DFT results

1. KNaS$_{2}$O$_{7}$ (P-1): HSE06 high-frequency dielectric constant ε$_{∞}$ 2.21, refractive index 1.49, birefringence Δn 0.045, sub-bandgap reflectance 0.038, electronic polarizability α$_{e}$ 10.5 Å³ per formula unit
2. BaNb$_{2}$O$_{6}$ (120) surface (Pbam), terminated by half a plane of BaO$_{2}$ over O: r²SCAN outward displacement of the outermost O atoms relative to the slab centre -0.05 Å, outward displacement of the outermost Ba atoms relative to the slab centre -0.50 Å
3. YbMnSiO5 (P-1): a test of r2SCAN's magnetic order (no splitting calculated) (remark: not an altermagnet) average altermagnetic spin splitting (HSE06) 0.000 eV
4. ordered Hf$_{0.5}$Zr$_{0.5}$O$_{2}$ (Pc), nearest-neighbor Sc$_{Hf}$–Y$_{Zr}$ pair, an ordered alloy: PBE0 (remark: the host may rearrange around Sc_Hf–Y_Zr(+2); the host may rearrange around Sc_Hf–Y_Zr(+1)) (1+/2+) CTL above the VBM 0.80 eV
5. Sr12Pd6Bi (Im-3): r²SCAN EFG tensor eigenvalue V$_{zz}$ for Pd 6.02 ×10²¹ V/m², η$_{Q}$(Pd) 0.88, magnitude of C$_{Q}$(Pd) 96.0 MHz, frequency of the uppermost Pd NQR line 25.9 MHz, EFG tensor eigenvalue V$_{zz}$ for Bi 0.00 ×10²¹ V/m²
6. YSbAs2 (Pm): r2SCAN+rVV10 imaginary part of the interband dielectric function at 3 eV 17, imaginary part of the interband dielectric function at 5 eV 9.5
7. Ag3Pd2Sn (C2): GGA-PBEsol B$_{0}$ 136 GPa
8. BaRh4Sb2O12 (I4/m): r²SCAN band gap pressure coefficient 10.4 meV/GPa, theoretical bandgap volume deformation potential α$_{V}$ -1.45 eV, theoretical direct-gap volume deformation potential a$_{V}$ -2.03 eV, bulk modulus B 139 GPa
9. AcZrNbO$_{6}$ (P2/m): PBE0 high-frequency dielectric constant ε$_{∞}$ 3.91, lowest optical phonon frequency ω$_{opt}$(Γ) 57 1/cm, highest zone-centre vibrational frequency including the LO shift 751 1/cm
10. Gd2GeB2O8 (Pbcn): r²SCAN 1D u$_{rms}$(Gd) at 0 K 0.031 Å, 1D u$_{rms}$(Ge) at 0 K 0.034 Å, 1D u$_{rms}$(B) at 0 K 0.049 Å, 1D u$_{rms}$(O) at 0 K 0.053 Å
11. CaAl4S7 (Pmn21), S vacancy, site 4b at 0.12 0.31 0.31: DD-RSH-CAM (remark: further charges may be stable) (0/2+) CTL above the VBM 2.19 eV, (0/2+) CTL below the CBM 3.30 eV, (2−/0) CTL above the VBM 4.60 eV, (2−/0) CTL below the CBM 0.89 eV
12. VIr2Zn (P4/mmm), at 4 GPa: PET-MAD-S 1.6 (machine-learned potential) wavenumber of the lowest-lying optical phonon at the Brillouin zone centre (negative if imaginary) 91.88 1/cm
13. Ti$_{2}$RhIrAs$_{2}$ (Pm), point defect Va$_{As}$, site 1b at 0.12 0.5 0.88: DD-RSH-CAM (remark: further charges may be stable) (3−/2−) CTL above the VBM 1.28 eV, (3−/2−) CTL below the CBM 0.29 eV
14. Cu$_{2}$NiTaO$_{6}$ (P1): r2SCAN+U μ_Ni 1.65 Bohr magnetons
15. CsSbClF$_{3}$ (I-42m): r²SCAN (remark: without LO-TO splitting) top zone-centre optical mode 560 1/cm
16. Hf$_{2}$InN (R-3m): GGA-PBEsol wavenumber of the lowest-lying optical phonon at the Brillouin zone centre (negative if imaginary) 83.51 1/cm, phonon-limited basal-plane resistivity at 300 K 20.91 uOhm cm, phonon-limited electrical resistivity ρ$_{c}$ at 300 K 24.33 uOhm cm, e-ph coupling constant 0.346, 300 K electron mean free path 8.774 nm
17. orthorhombic BiTaO$_{4}$, point defect Sn$_{Bi}$: HSE06 (remark: further charges may be stable) (1−/1+) CTL above the VBM 1.93 eV, (1−/1+) CTL below the CBM 2.52 eV
18. tetragonal U$_{3}$Si: GGA-PBEsol average DOS within approximately ±0.2 eV of the Fermi level 2.096 states/eV per atom, energy relative to the Pm-3m phase -31.49 meV atom⁻¹
19. ZnInPS (R3m): r²SCAN phonon cutoff frequency 382 1/cm, maximum ω$_{LO}$(Γ) 366 1/cm, average phonon wavenumber 202 1/cm, Debye temperature from the mean phonon frequency 388 K, maximum phonon gap 14 1/cm, zero-point vibrational energy 37.6 meV atom⁻¹
20. W(110)–Y$_{2}$O$_{3}$(110) interface: r2SCAN+rVV10 (remark: this method failed a lab check: a work of adhesion's change between two substrates) work of separation 1.56 J/m², interfacial work of adhesion (bounded above by 2γ of the metal) 1.56 J/m², Young–Dupré contact angle 127 degrees
21. Gd2TcGa6 (Fm-3m): r²SCAN partial DOS of Gd 5d states at E$_{F}$ per eV and Gd atom 0.42, partial DOS of Gd 4f states at E$_{F}$ per eV and Gd atom 0.051, partial DOS of Tc 4d states at E$_{F}$ per eV and Tc atom 0.89, partial DOS of Ga 4s states at E$_{F}$ per eV and Ga atom 0.022, partial DOS of Ga 4p states at E$_{F}$ per eV and Ga atom 0.17
22. Am5Ru2O12 (C2/m): r²SCAN DOS at E$_{F}$ 0.52 per eV per atom
23. La2GeO4(CO3) (P-1): r²SCAN shear modulus G 43.4 GPa, elastic modulus 114 GPa, Poisson coefficient 0.31, D$_{calc}$ 5.36 g/cc, bulk modulus B 96.6 GPa, universal elastic anisotropy index 0.61
24. La$_{5}$NiGa$_{2}$ (Pbam): r²SCAN 4s orbital population per Ga atom (occupied states) 1.2, Ga 4s-band center vs. E$_{F}$ (occupied states) -5.65 eV, 4p orbital population per Ga atom (occupied states) 2.2, Ga 4p-band center vs. E$_{F}$ (occupied states) -1.05 eV